First-principles data

Within r²SCAN+D3(BJ), Hf2ZrTiN4 (Pmmm) is found to have a volume per atom of 11.1 Å3/atom.
Na2AgCdBr6 (P1) was studied in r²SCAN+rVV10, where its energy above the hull (EAH) equals 57 meV/atom, its cohesive energy Ec equals 2.64 eV atom⁻¹ and its crystallographic density Dx equals 4.40 g/cc.
Within HSE06+SOC, electrons in cubic CsSrCl3 (Pm-3m) is found to have an absolute Seebeck coefficient S(T = 900 K) at doping level N = 1e+18 cm⁻³ of -524 μV/K, an absolute Seebeck coefficient S(T = 900 K) at doping level N = 1e+19 cm⁻³ of -328 μV/K and an absolute Seebeck coefficient S(T = 900 K) at doping level N = 1e+20 cm⁻³ of -148 μV/K.
Ba3Ge2P4 (C2/c) was studied in r²SCAN+SOC, where its r2SCAN band gap with spin-orbit coupling equals 0.82 eV.
YSc2InN4 (I4/mmm) was studied in DFT (PBEsol) (remark: doubtful), where its average ε∞ equals 10.33 and its mean long-wavelength refractive index equals 3.214.
Within DFT (r2SCAN), orthorhombic Ba2SiO4 (Pnma) is found to have a dE_g/dP of 39.9 meV/GPa, a computed band gap volume deformation potential of -3.16 eV, a computed aV (lowest direct gap) of -3.20 eV and a K of 79.1 GPa.
NaLi2MnH6 (R3) was studied in DFT (r2SCAN), where its local magnetic moment on Mn equals 1.50 Bohr magnetons.
Within DFT (r2SCAN), MgPd4Pt3 (C2/m) is found to have a Re εr at 633 nm wavelength of -14 and an imaginary permittivity ε″ at 633 nm of 21.
Within r²SCAN+SOC, holes in SrZnAsF (P4/nmm) (remark: The undoped crystal's own electrons and holes change the coefficient by 10 μV/K or more up to 10¹⁸ per cm³ at 900 K, and the second set's often at heavier doping and lower temperature too. Those values hang on the gap, and on giving electrons and holes the same relaxation time. r2SCAN usually makes a gap too narrow. HSE06 gives these bands a gap of 1.42 eV) is found to have an absolute Seebeck coefficient S(T = 900 K) at doping level N = 1e+18 cm⁻³ of 617 μV/K, an absolute Seebeck coefficient S(T = 900 K) at doping level N = 1e+19 cm⁻³ of 502 μV/K, an absolute Seebeck coefficient S(T = 900 K) at doping level N = 1e+20 cm⁻³ of 307 μV/K and an absolute Seebeck coefficient S(T = 900 K) at doping level N = 1e+21 cm⁻³ of 123 μV/K.
CaLa3Rh8 (R3m) was studied in DFT (r2SCAN), where its L* equals 81, its redness (a*) equals 4, its CIE b* equals 7 and its colour coordinate C* (CIELAB) equals 8.
Within DFT (r2SCAN), HfNbCu2Sn4 (P4mm) is found to have a Re εr at 633 nm wavelength of 5.8 and an imaginary permittivity ε″ at 633 nm of 28.
Cr2PaSbO8 (I-4m2) was studied in r²SCAN+U shifted to the HSE06 gap, where its refractive index for 589 nm light polarised normal to the c axis equals 2.67 and its refractive index for 589 nm light polarised parallel to the c-axis equals 3.04.